First-principles data

DFT (r2SCAN) gives Hf2ZrZn in #123 a mean Bader charge on hafnium atoms of 0.31 e, a mean Bader charge on zirconium atoms of 0.55 e and a mean Bader charge on zinc atoms of -1.17 e.
DFT (r2SCAN) gives ScNbCu in #129 a mean Bader charge on scandium atoms of 1.40 e, a mean Bader charge on niobium atoms of -0.51 e and a mean Bader charge on copper atoms of -0.89 e.
DFT (r2SCAN) gives half-Heusler HfIrBi in #216 a mean Bader charge on hafnium atoms of 1.73 e, a mean Bader charge on iridium atoms of -1.76 e and a mean Bader charge on bismuth atoms of 0.03 e.
DFT (r2SCAN) gives Pd8Bi4S in #25 a mean Bader charge on palladium atoms of -0.21 e, a mean Bader charge on bismuth atoms of 0.53 e and a mean Bader charge on sulfur atoms of -0.48 e.
DFT (r2SCAN) gives Ba2Mg3AgGe4 in #115 a mean Bader charge on barium atoms of 1.21 e, a mean Bader charge on magnesium atoms of 1.48 e, a mean Bader charge on silver atoms of -0.40 e and a mean Bader charge on germanium atoms of -1.62 e.
DFT (r2SCAN) gives Ba2NdRuO6 in #12 a mean Bader charge on barium atoms of 1.58 e, a mean Bader charge on neodymium atoms of 2.14 e, a mean Bader charge on ruthenium atoms of 2.15 e and a mean Bader charge on oxygen atoms of -1.24 e.
DFT (r2SCAN) gives TiRu6Si5 in Cmmm a mean Bader charge on titanium atoms of 1.47 e, a mean Bader charge on ruthenium atoms of -0.82 e and a mean Bader charge on silicon atoms of 0.69 e.
r²SCAN+rVV10 gives MnTeS4 in #10 a mean Bader charge on manganese atoms of 1.32 e, a mean Bader charge on tellurium atoms of 1.27 e and a mean Bader charge on sulfur atoms of -0.65 e.
DFT (r2SCAN) gives CuAg14Ge in #38 a mean Bader charge on copper atoms of 0.12 e, a mean Bader charge on silver atoms of -0.01 e and a mean Bader charge on germanium atoms of -0.01 e.
DFT (r2SCAN) gives LaPtCuSn2 in #129 a mean Bader charge on lanthanum atoms of 1.60 e, a mean Bader charge on platinum atoms of -1.52 e, a mean Bader charge on copper atoms of -0.38 e and a mean Bader charge on tin atoms of 0.15 e.
r²SCAN+rVV10 gives Ba7AgBi2O2 in #139 a mean Bader charge on barium atoms of 1.22 e, a mean Bader charge on silver atoms of -1.87 e, a mean Bader charge on bismuth atoms of -1.86 e and a mean Bader charge on oxygen atoms of -1.49 e.
DFT (r2SCAN) predicts that Li3Y2ScSe6 in #12 has a mean Bader charge on lithium atoms of 0.91 e, a mean Bader charge on yttrium atoms of 1.96 e, a mean Bader charge on scandium atoms of 1.82 e and a mean Bader charge on selenium atoms of -1.41 e.
r²SCAN+rVV10 gives Tl5AuCl4 in I4/m a mean Bader charge on thallium atoms of 0.68 e, a mean Bader charge on gold atoms of -0.53 e and a mean Bader charge on chlorine atoms of -0.71 e.
r²SCAN+rVV10 gives Ta2CTe2 in #166 a mean Bader charge on tantalum atoms of 1.57 e, a mean Bader charge on carbon atoms of -2.01 e and a mean Bader charge on tellurium atoms of -0.57 e.
DFT (r2SCAN) gives Y2Au3Al5 in #36 a mean Bader charge on yttrium atoms of 1.65 e, a mean Bader charge on gold atoms of -3.26 e and a mean Bader charge on aluminum atoms of 1.29 e.
DFT (r2SCAN) predicts that Cs2TlPb2F7 in #12 has a mean Bader charge on cesium atoms of 0.90 e, a mean Bader charge on thallium atoms of 0.88 e, a mean Bader charge on lead atoms of 1.56 e and a mean Bader charge on fluorine atoms of -0.83 e.
r²SCAN+rVV10 gives diyttrium trichloride in #12 a mean Bader charge on chlorine atoms of -0.80 e.
DFT (r2SCAN) predicts that MgHf2Mo in #123 has a mean Bader charge on hafnium atoms of 0.32 e and a mean Bader charge on molybdenum atoms of -1.76 e.
DFT (r2SCAN) predicts that MgAgGa in #107 has a mean Bader charge on magnesium atoms of 1.56 e, a mean Bader charge on silver atoms of -0.91 e and a mean Bader charge on gallium atoms of -0.65 e.
DFT (r2SCAN) predicts that Sc8CoAl3 in P63mc has a mean Bader charge on scandium atoms of 1.26 e, a mean Bader charge on cobalt atoms of -3.10 e and a mean Bader charge on aluminum atoms of -2.34 e.
r²SCAN+rVV10 predicts that K3Sc2CrSe6 in #12 has a mean Bader charge on potassium atoms of 0.78 e, a mean Bader charge on scandium atoms of 1.82 e, a mean Bader charge on chromium atoms of 1.31 e and a mean Bader charge on selenium atoms of -1.22 e.
DFT (r2SCAN) predicts that Y6Ge2As3Se in C2/m has a mean Bader charge on yttrium atoms of 1.78 e, a mean Bader charge on germanium atoms of -1.86 e, a mean Bader charge on arsenic atoms of -1.82 e and a mean Bader charge on selenium atoms of -1.47 e.
r²SCAN+rVV10 predicts that Sr7SnP6 in #72 has a mean Bader charge on strontium atoms of 1.42 e, a mean Bader charge on tin atoms of 0.90 e and a mean Bader charge on phosphorus atoms of -1.81 e.
r²SCAN+rVV10 predicts that tetrafluorodiborane in #14 has a mean Bader charge on boron atoms of 1.68 e and a mean Bader charge on fluorine atoms of -0.84 e.
DFT (r2SCAN) gives ScPt2Ga in I4/mmm a mean Bader charge on scandium atoms of 1.63 e, a mean Bader charge on platinum atoms of -1.03 e and a mean Bader charge on gallium atoms of 0.43 e.
DFT (r2SCAN) gives Li2ReH9 in #8 a mean Bader charge on lithium atoms of 0.91 e, a mean Bader charge on rhenium atoms of 1.17 e and a mean Bader charge on hydrogen atoms of -0.33 e.
r²SCAN+rVV10 gives Ta2Te3S in #2 a mean Bader charge on tantalum atoms of 1.37 e, a mean Bader charge on tellurium atoms of -0.56 e and a mean Bader charge on sulfur atoms of -1.05 e.
r²SCAN+rVV10 gives Sr2SeAt2 in #164 a mean Bader charge on strontium atoms of 1.50 e, a mean Bader charge on selenium atoms of -1.53 e and a mean Bader charge on astatine atoms of -0.74 e.
DFT (r2SCAN) gives SrLa3Al2 in #26 a mean Bader charge on strontium atoms of 1.10 e, a mean Bader charge on lanthanum atoms of 0.86 e and a mean Bader charge on aluminum atoms of -1.85 e.
DFT (r2SCAN) gives YHfF7 in #4 a mean Bader charge on yttrium atoms of 2.45 e, a mean Bader charge on hafnium atoms of 2.94 e and a mean Bader charge on fluorine atoms of -0.77 e.
DFT (r2SCAN) predicts that TiAu3Zn in #12 has a mean Bader charge on titanium atoms of 1.35 e, a mean Bader charge on gold atoms of -0.65 e and a mean Bader charge on zinc atoms of 0.59 e.
DFT (r2SCAN) gives Zr6WIr5 in #71 a mean Bader charge on zirconium atoms of 1.64 e, a mean Bader charge on tungsten atoms of -0.95 e and a mean Bader charge on iridium atoms of -1.78 e.